## monoclinic GaCuMgTe3 (Cm)
PET-OMat-S+D3(BJ) (machine-learned potential) results
bulk modulus: 48 GPa

## Mn2Co3Ge (P-3m1), at 6 GPa
r2SCAN meta-GGA results
bulk modulus: 239 GPa